DFT results

r²SCAN+U gives CuNiO2 (C2/m, #12) an elastic modulus c11 of 220 GPa, an elastic modulus c12 of 106 GPa, an elastic modulus c13 of 111 GPa, an elastic modulus c22 of 398 GPa, an elastic modulus c23 of 172 GPa and an elastic modulus c33 of 358 GPa.
DFT-r2SCAN gives Y8As3Se5 (R-3m, #166) an elastic modulus c11 of 146 GPa, an elastic modulus c12 of 41.0 GPa, an elastic modulus c13 of 57.4 GPa, an elastic modulus c33 of 123 GPa, an elastic modulus c44 of 67.8 GPa and an elastic modulus c14 of -23.2 GPa.